Computed values

[r²SCAN] Y3Mg2RhIr2In in No. 38: 4d-projected local density of states at the Fermi level per eV per yttrium atom = 0.77, 4d-projected local density of states at the Fermi level per eV per rhodium atom = 0.41, 5d-projected local density of states at the Fermi level per eV per iridium atom = 0.41, 5s-projected local density of states at the Fermi level per eV per indium atom = 0.077, 5p-projected local density of states at the Fermi level per eV per indium atom = 0.72
[r²SCAN] Y5AuZn2 in No. 140: 4d-projected local density of states at the Fermi level per eV per yttrium atom = 1.21, 5d-projected local density of states at the Fermi level per eV per gold atom = 0.077, 3d-projected local density of states at the Fermi level per eV per zinc atom = 0.014
[r²SCAN] A15 Ta3Sn: 5d-projected local density of states at the Fermi level per eV per tantalum atom = 1.38, 5s-projected local density of states at the Fermi level per eV per tin atom = 0.023, 5p-projected local density of states at the Fermi level per eV per tin atom = 0.21
[r²SCAN] La5CoRh in No. 11: 5d-projected local density of states at the Fermi level per eV per lanthanum atom = 0.86, 4f-projected local density of states at the Fermi level per eV per lanthanum atom = 0.083, 3d-projected local density of states at the Fermi level per eV per cobalt atom = 0.28, 4d-projected local density of states at the Fermi level per eV per rhodium atom = 0.18
[r²SCAN+rVV10] Rb2TlTeS in P21/m: 6s-projected local density of states at the Fermi level per eV per thallium atom = 0.15, 6p-projected local density of states at the Fermi level per eV per thallium atom = 0.063, 5s-projected local density of states at the Fermi level per eV per tellurium atom = 0.014, 5p-projected local density of states at the Fermi level per eV per tellurium atom = 0.25, 3p-projected local density of states at the Fermi level per eV per sulfur atom = 0.092
[r²SCAN] CaNiGe2 in No. 63: 3d-projected local density of states at the Fermi level per eV per calcium atom = 0.27, 3d-projected local density of states at the Fermi level per eV per nickel atom = 0.53, 4s-projected local density of states at the Fermi level per eV per germanium atom = 0.049, 4p-projected local density of states at the Fermi level per eV per germanium atom = 0.34
[r²SCAN] Ca2CuAl3 in No. 194: 3d-projected local density of states at the Fermi level per eV per calcium atom = 0.31, 3d-projected local density of states at the Fermi level per eV per copper atom = 0.091, 3p-projected local density of states at the Fermi level per eV per aluminum atom = 0.27
[r²SCAN] Ba2CaRuO6 in No. 225: 5d-projected local density of states at the Fermi level per eV per barium atom = 0.12, 3d-projected local density of states at the Fermi level per eV per calcium atom = 0.043, 4d-projected local density of states at the Fermi level per eV per ruthenium atom = 2.31, 2p-projected local density of states at the Fermi level per eV per oxygen atom = 0.54
[r²SCAN] Zr6Ru5Ir in No. 71: 4d-projected local density of states at the Fermi level per eV per zirconium atom = 0.30, 4d-projected local density of states at the Fermi level per eV per ruthenium atom = 0.41, 5d-projected local density of states at the Fermi level per eV per iridium atom = 0.51
[r²SCAN] Na2CoMn2S6 in C2/m: 3d-projected local density of states at the Fermi level per eV per cobalt atom = 0.21, 3d-projected local density of states at the Fermi level per eV per manganese atom = 0.50, 3p-projected local density of states at the Fermi level per eV per sulfur atom = 0.30
[r²SCAN] Ti5AuSb3 in No. 193: 3d-projected local density of states at the Fermi level per eV per titanium atom = 0.65, 5d-projected local density of states at the Fermi level per eV per gold atom = 0.098, 5s-projected local density of states at the Fermi level per eV per antimony atom = 0.006, 5p-projected local density of states at the Fermi level per eV per antimony atom = 0.059
[r²SCAN] Nb2Au in No. 129: 4d-projected local density of states at the Fermi level per eV per niobium atom = 0.89, 5d-projected local density of states at the Fermi level per eV per gold atom = 0.10
[r²SCAN] CaSc5 in No. 8: 3d-projected local density of states at the Fermi level per eV per calcium atom = 0.38, 3d-projected local density of states at the Fermi level per eV per scandium atom = 0.67
[r²SCAN] Y5AlS4 in No. 87: 4d-projected local density of states at the Fermi level per eV per yttrium atom = 0.45, 3p-projected local density of states at the Fermi level per eV per aluminum atom = 0.29, 3p-projected local density of states at the Fermi level per eV per sulfur atom = 0.059
[r²SCAN] Nb4Rh5In in No. 123: 4d-projected local density of states at the Fermi level per eV per niobium atom = 1.02, 4d-projected local density of states at the Fermi level per eV per rhodium atom = 0.43, 5s-projected local density of states at the Fermi level per eV per indium atom = 0.033, 5p-projected local density of states at the Fermi level per eV per indium atom = 0.15
[r²SCAN] CaMgPtSn in No. 38: 3d-projected local density of states at the Fermi level per eV per calcium atom = 0.30, 5d-projected local density of states at the Fermi level per eV per platinum atom = 0.14, 5s-projected local density of states at the Fermi level per eV per tin atom = 0.044, 5p-projected local density of states at the Fermi level per eV per tin atom = 0.39